Computed values

DFT (r2SCAN) gives LaMoO4Br [Pc, #7] an effective hole mass parallel to b of 0.60 m_e and a mh* (∥ c) of 1.2 m_e. r2SCAN+rVV10 gives Cu2NpBr6 [P21/c, #14] an effective hole mass parallel to b of 6.7 m_e, a m* of holes at 6° from the normal to (100) of 17 m_e and a valence-band hole effective mass at an angle of 6° to c of 21 m_e.